DFT results

r²SCAN with HSE06 band edges run on C (Fd-3m, no. 227), H_i finished: zero-phonon line energy E_ZPL for capture of an electron by the defect with charge +1 = 3.76 eV, E_rel (e⁻ capture at q = +1) = 2.10 eV, average phonon energy ⟨ħω⟩ for electron trapping at a defect of charge +1 = 104 meV, lower bound on the HR factor for electron capture at charge +1 = 20.2, configuration-coordinate crossing-point barrier for electron capture by the +1 charge state = 0.33 eV, PL peak position for radiative electron capture by the +1 charge state = 1.66 eV
HSE06 run on wurtzite-stannite Cu2MnGeS4, (010) surface, outermost layer 2 S, subsurface 2 Cu, from the bulk band edges finished: surface EA = 3.80 eV
PBEsol run on CoPd2Ni6 (C2/m, no. 12) finished: a = 10.72 Å, b-axis lattice constant = 3.557 Å, c = 5.681 Å, calculated density = 10.09 g/cm^3, mean nearest-neighbor separation = 2.461 Å, lattice parameter β (conventional cell) = 108.4 °
r²SCAN+rVV10 run on CsKSnSe2S (C2/m, no. 12) finished: E above hull = 4 meV per atom, E_coh per atom = 3.37 eV per atom, calculated density = 3.81 g/cm^3, ΔEf with SOC = -1.094 eV per atom
r²SCAN+rVV10 run on Ga2AlSb3 (I-4m2, no. 119), (100) surface, outermost layer Ga2AlSb3, subsurface Ga2AlSb3, from the bulk band edges finished: surface EA = 3.95 eV
r2SCAN run on ordered Ta0.375Nb0.625P (Cm, no. 8), C_P (site 4 of 8), 1-in-16 replacement finished: substitutional energy = 2.46 eV
r²SCAN+rVV10 run on Ba4Se3Br (I4/mmm, no. 139) finished: mean atoms-in-molecules (AIM) charge on Ba = 1.36 e, mean atoms-in-molecules (AIM) charge on Se = -1.51 e, mean atoms-in-molecules (AIM) charge on Br = -0.90 e
r2SCAN run on orthorhombic ZnSiN2 (Pna21) (remark: signs depend on the cell's orientation) finished: electronic contribution to the Pockels coefficient r13 = 0.17 pm/V, electronic contribution to the Pockels coefficient r42 = 0.39 pm/V, electronic contribution to the Pockels coefficient r23 = 0.40 pm/V, electronic contribution to the Pockels coefficient r51 = 0.17 pm/V, electronic contribution to the Pockels coefficient r33 = -0.42 pm/V
HSE06 run on Li4CdN2 (C2/m, no. 12), ε_biax = +1.2% in the (0001) plane finished: calculated VBM–CBM gap = 1.51 eV
r²SCANh run on sphalerite-type CdTe finished: ε(0) = 10.2; vs measured: static permittivity 10.2 (zincblende, 300 K)
Boltzmann equation in the hybrid HSE06 run on wolframite-type MgWO4 (P2/c) finished: off-diagonal share of the phonon thermal conductivity at 300 K calculated with HSE06 = 5.49 %, max-to-min anisotropy ratio of the phonon thermal conductivity at 300 K from HSE06 BTE calculations = 2.02, lattice contribution to the thermal conductivity at 300 K, minimized over direction (Boltzmann equation, HSE06 hybrid functional) = 4.45 W/m·K, mode-averaged phonon linewidth normalized by frequency at 300 K with the HSE06 hybrid functional = 1.8 %, average κL at 300 K (HSE06, BTE) = 6.48 W/m·K
r2SCAN run on TiV5W4 (P4/mmm, no. 123) finished: electric field gradient (EFG) Vzz at titanium nuclei = -1.06 ×10²¹ V/m², Ti quadrupolar asymmetry parameter ηQ = 0.00, unsigned quadrupole coupling constant (QCC) of Ti = 6.34 MHz, highest-frequency Ti NQR line = 1.36 MHz
r²SCAN+rVV10 run on NaCeZrS4 (Imma) finished: total magnetic moment per atom = 0.14 μB/atom
r2SCAN run on Co6Zn5Ge (P2/m) finished: atomic volume = 12.2 Å3/atom
r2SCAN run on Co2Ni6Cu3 (R-3m, no. 166) finished: mean atoms-in-molecules (AIM) charge on Co = 0.13 e, mean atoms-in-molecules (AIM) charge on Ni = -0.06 e, mean atoms-in-molecules (AIM) charge on Cu = 0.03 e
r2SCAN run on PbCd3(CO3)4 (R32, no. 155) finished: mean atoms-in-molecules (AIM) charge on Pb = 1.55 e, mean atoms-in-molecules (AIM) charge on Cd = 1.46 e, mean atoms-in-molecules (AIM) charge on C = 2.37 e, mean atoms-in-molecules (AIM) charge on O = -1.28 e
PBE0 run on HfO2 (Pca21, no. 29), H_i–Sr_Hf pair finished: Eb (Sr_Hf^2- + H_i^+ ⇌ (Sr_Hf-H_i)^-, > 0 is attractive) = 0.52 eV, Eb (Sr_Hf^2- + H_i^- ⇌ (Sr_Hf-H_i)^3-, > 0 is attractive) = 0.36 eV
r2SCAN run on EuSO4 (Pnma, no. 62) (remark: has imaginary modes; without LO-TO splitting) finished: maximum zone-center phonon frequency (no LO-TO splitting) = 1236 cm^-1
r2SCAN run on ScW2Mo3 (P4/mmm, no. 123) finished: N(EF) with SOC = 0.71 per eV per atom
r2SCAN run on BaPtAl2 (R-3m, no. 166) finished: reflectance at a wavelength of 450 nm = 34 %, reflectance at a wavelength of 550 nm = 48 %, reflectance at a wavelength of 633 nm = 52 %, reflectance at a wavelength of 650 nm = 53 %
r2SCAN run on Zr2FeAs (P21/m, no. 11) finished: mean atoms-in-molecules (AIM) charge on Zr = 1.39 e, mean atoms-in-molecules (AIM) charge on Fe = -1.20 e, mean atoms-in-molecules (AIM) charge on As = -1.58 e
r2SCAN run on Au6Zn5Ga (Cmmm, no. 65) finished: reflectance dip wavelength = 460 nm, reflectance at the dip = 69 %
r2SCAN run on Y2Rh6C (Fm-3m, no. 225) finished: average Bader volume of Y = 12.6 Å3, average Bader volume of Rh = 17.0 Å3, average Bader volume of C = 7.4 Å3
r²SCAN shifted to the HSE06 gap run on LiBaPrO3 (P21/m, no. 11) finished: zero-frequency electronic refractive index = 1.91, high-frequency relative permittivity = 3.64, refractive index at a wavelength of 589 nm = 1.95, Δn(λ → ∞) = 0.037, 589 nm birefringence = 0.040, Abbe coefficient = 34